| Crystal | Symmetry | Method | Voigt-Reuss-Hill Poisson ratio ν_VRH | Speed of sound (longitudinal, polycrystalline) [km s⁻¹] | Shear sound speed (polycrystalline) [km s⁻¹] | θ_D^el [K] |
|---|---|---|---|---|---|---|
| Ti₄O | Pm3̄m, no. 221 | HSE06 | 0.243 | 7.985 | 4.651 | 635.8 |
| HfAuGa | F4̄3m, no. 216 | r2SCAN | 0.314 | 4.199 | 2.189 | 268.7 |
| La₂Ni₂O₇ | Fd3̄m, no. 227 | HSE06 | 0.290 | 6.875 | 3.738 | 543.4 |
| Sr₃SnS | Pm3̄m, no. 221 | r2SCAN | 0.208 | 4.246 | 2.577 | 257.0 |
| WMn2 | Fd-3m | PBEsol | 0.318 | 6.137 | 3.173 | 461.7 |
| NbRu₂ | Fd3̄m, no. 227 | HSE06 | 0.339 | 6.322 | 3.124 | 422.3 |
| HfBi | P2₁3, no. 198 | HSE06 | 0.285 | 3.591 | 1.970 | 227.6 |
| TiNi₅ | F4̄3m, no. 216 | r2SCAN | 0.286 | 6.566 | 3.596 | 530.3 |